Computed values

Q: What does r2SCAN give for AgCuB₂S₂Se₂ [C2] (-0.8% (010) biaxial strain)?
A: The lattice parameter a is 7.514 angstrom, the unit cell dimension b is 9.252 angstrom, the lattice parameter c is 5.184 angstrom, the ρ is 5.241 g/cm^3, the average nearest-neighbor distance is 2.095 angstrom and the shortest B nearest-neighbour distance is 1.933 angstrom.